Simulation summary

Within rVV10, a sheet of Te2SeO7 (Pmn21) (1 layer) is found to have a cleaving energy of 0.8 J m-2.
A freestanding sheet of AsP (P21/m, #11) (layer number N = 1) was studied in r2SCAN+D3(BJ), where its cleaving energy equals 0.3 J m-2.
A freestanding sheet of magnesium iodide (MgI2) (R-3m, #166) (2 ML) was studied in r2SCAN+rVV10, where its cleaving energy equals 0.2 J m-2.
A freestanding sheet of ordered Sn0.5Ge0.5S0.5Se0.5 (P21/m, #11) (2 ML) was studied in rev-vdW-DF2, where its cleaving energy equals 0.4 J m-2.